| compound | symmetry | theory | remark | result |
|---|---|---|---|---|
| TiWNi2B2 | Pmn21 | r2SCAN | - | volume of the conventional unit cell 122.4 Å³; number of atoms in the cell 12; volume per atom 10.20 Å³ |
| Na2Ba3Ca5B6N12 | P2/m | r2SCAN | - | volume of the unit cell 416.4 Å³; number of formula units Z 1; volume per atom 14.87 Å³ |
| LaGa2 | Fd-3m | AM05 | - | unit cell volume (24 atoms) 502.2 Å³ |
| TiVSbO6 | P42nm | r2SCAN+U | - | unit-cell volume 195.3 Å³; number of formula units Z 2 |
| Nb2Sn3Ge | Fdd2 | PET-MAD-S 1.6 (machine-learned potential) | - | volume of the unit cell 1024 Å³; number of formula units Z 8 |
| Li2PbSnS2Se2 | C2 | HSE06 | - | cell volume (16 atoms) 386.6 Å³ |
| NiAu2Zn | P4/mmm | r2SCAN | - | unit cell volume 58.79 Å³; number of atoms in the cell 4; volume per atom 14.70 Å³ |
| SbSe | R-3m | rev-vdW-DF2 | - | cell volume (hexagonal axes) 1016 Å³; number of atoms in the cell 36 |
| MgSe2 | C2/m | LDA | - | unit cell volume 140.4 Å³; number of formula units Z 2 |
| VRuAs | F-43m | MS-B86bl | - | volume of the unit cell (12 atoms) 190.6 Å³; volume per atom 15.88 Å³ |
| kesterite Cu2ZnSnSe4 | I-4 | MACE-MPA-0 (machine-learned potential) | - | volume of the unit cell 383.2 Å³; number of formula units Z 2 |
| SCl6 | R-3 | r2SCAN+rVV10 | - | volume of the unit cell (hexagonal axes, Z = 3) 491.2 Å³ |
| La4PdRh3 | Cm | MACE-MPA-0 (machine-learned potential) | - | volume of the unit cell 391.6 Å³; number of atoms in the cell 16 |
| bixbyite Al2O3 | Ia-3 | PBE | - | cell volume V (Z = 16) 723.5 Å³ |
| Mn5Ga2Pb | I-4m2 | PET-OMat-S (machine-learned potential) | not the ground state | unit cell volume 232.6 Å³; number of atoms in the cell 16 |
| LaSc3Se4O4 | C2 | MACE-MPA-0 (machine-learned potential) | - | unit-cell volume 408.2 Å³; number of atoms in the cell 24; volume per atom 17.01 Å³ |